crystal & symmetry & system & method & atomic volume [A^3/atom] \\
\hline
AlCuYb & No. 189 & - & r²SCAN & 18.7 \\
LaN₂Sb & No. 15 & - & r2SCAN+rVV10 & 17.0 \\
Cl₄O₅W₂Zn & No. 119 & - & r2SCAN+D4 & 19.3 \\
Cr2ZrO8 & P-3m1 & no spin & r2SCAN+rVV10 & 13.7 \\
B₂PdTa₂ & No. 127 & - & GGA-PBE & 12.2 \\
CuGdO₂ & No. 166 & - & r²SCAN & 16.0 \\
Al₃FeZr₂ & No. 53 & - & GGA-PBE & 16.8 \\
Ag₂CsSc₃Te₆ & No. 12 & - & HSEsol & 30.6 \\